Simulation summary

formula; space group; case; functional; remark; result
InSiSe3; P-31m; Br on Se's site, in the growth that favours it most; r2SCAN+rVV10 with HSE06 band edges; further charges may be stable; "E_form at the VBM (q = +1) -0.63 eV; E_form at the VBM (q = -1) 2.92 eV"
BiRb2SbO4; C2, No. 5; -; DFT-PBEsol; -; ΔEf -1.45 eV/atom
Ga2NiRhSr; I-4m2, No. 119; -; DFT-PBEsol; -; "elastic tensor component C33 105.5 GPa; elastic tensor component C44 46.48 GPa; free-carrier plasma energy averaged over all directions 4.196 eV; intraband plasma frequency ωp (E ∥ ab) 3.700 eV; intraband plasma energy for polarisation parallel to the c axis 5.045 eV; direction-averaged ρλ 18.01 10⁻¹⁶ Ω m²"
Cs3Fe3B4O12; P-43m, No. 215; -; r2SCAN+U; the magnetic order is undecided; net magnetic moment μ 0.23 μ_B/atom